{"compound": "cubic PbCl2", "space_group": "Fm-3m, #225", "method": "PBEsol", "ΔHf [eV/atom]": -1.18, "measured": "PbCl2 (C23, Pnma): formation enthalpy = -359.1 kJ/mol (298 K)"}
{"compound": "monoclinic Al14Ca13", "space_group": "C2/m, #12", "method": "r2SCAN", "Al–Al nearest-neighbor distance [Å]": 2.63, "distance between the nearest calcium and aluminum atoms [Å]": 3.13}
{"compound": "triclinic C16H38Cl2CuN6O8", "space_group": "P-1, #2", "method": "r2SCAN+rVV10 shifted to the HSE06 gap", "long-wavelength index of refraction": 1.60, "clamped-ion dielectric permittivity ε(∞)": 2.54, "n at 589 nm": 1.61, "long-wavelength birefringence": 0.027, "birefringence at a wavelength of 589 nm": 0.031, "νd": 63}
{"compound": "monoclinic Pd2SrS4", "space_group": "P21/m, #11", "system": "neutral S-on-Pd antisite (site 1 of 2), 28 atoms per supercell, pure elements as reference", "method": "LDA", "remark": "doubtful: it includes the strain energy of another functional's geometry", "formation enthalpy [eV]": 1.57}
{"compound": "triclinic C3H19NNa2O12P2", "space_group": "P-1, #2", "method": "r2SCAN+rVV10", "electron density-of-states effective mass [m_0]": 1.0, "effective conduction band density of states (300 K) [cm^-3]": 2.5e+19, "energy separation to the next conduction band [eV]": 0.71, "hole effective mass [m_0]": 14, "m*_DOS,h [m_0]": 8.7, "valence-band effective DOS at room temperature [cm^-3]": 6.4e+20}
{"compound": "tetragonal Lu2SiSe", "space_group": "P4/mmm, #123", "method": "PBEsol", "elastic tensor component C13 [GPa]": 18.38, "elastic tensor component C33 [GPa]": 217.9, "elastic tensor component C44 [GPa]": 37.18, "polarization-averaged intraband plasma energy [eV]": 3.287, "ab-plane unscreened plasma frequency [eV]": 3.230, "unscreened plasma frequency along c [eV]": 3.398}
{"compound": "Ag4ZnGa3", "space_group": "Immm", "method": "r2SCAN", "ε1 at 633 nm": -28, "ε″(633 nm)": 21}
{"compound": "monoclinic ordered Hf0.5Zr0.5S3", "space_group": "Pm, #6", "method": "r2SCAN+rVV10", "average QTAIM charge of Hf [e]": 2.19, "average QTAIM charge of Zr [e]": 2.11, "average QTAIM charge of S [e]": -0.72}
{"compound": "SrMg(CO3)2", "space_group": "R-3", "method": "r2SCAN", "mean on-site interatomic force constant (IFC) for Sr [N/m]": 103, "mean on-site interatomic force constant (IFC) for Mg [N/m]": 163, "mean on-site interatomic force constant (IFC) for C [N/m]": 915, "mean on-site interatomic force constant (IFC) for O [N/m]": 402}
{"compound": "monoclinic HgLi2SiSSe3", "space_group": "Cm, #8", "system": "Cm site ordering, fraction of unlike pairs = 67%", "method": "HSE06", "calculated band gap [eV]": 2.27}
{"compound": "Pd3AuGa2", "space_group": "Ibam", "method": "r2SCAN", "DOS at the Fermi level [per eV per atom]": 0.25}
{"compound": "Ca3Au4Zn4", "space_group": "Immm", "method": "r2SCAN", "ε1 at 633 nm": -14, "ε″(633 nm)": 10}
{"compound": "monoclinic WCaSr2O6", "space_group": "P21/c, #14", "method": "r2SCAN", "conduction-band effective mass [m_0]": 1.10}
{"compound": "rhombohedral InZn16Sc2", "space_group": "R3m, #160", "method": "r2SCAN", "Zn–Zn nearest-neighbor distance [Å]": 2.46, "distance between the nearest zinc and indium atoms [Å]": 2.68, "distance between the nearest scandium and zinc atoms [Å]": 2.92}
{"compound": "trigonal Cu2Ni3Co", "space_group": "P-3m1, #164", "method": "r2SCAN", "compression modulus [GPa]": 195}
{"compound": "orthorhombic Mn2CrSrF8", "space_group": "Cmmm, #65", "system": "(100) facet, film thickness 3.5 Å", "method": "HSEsol", "remark": "not the ground state", "surface electron affinity [eV]": 3.55}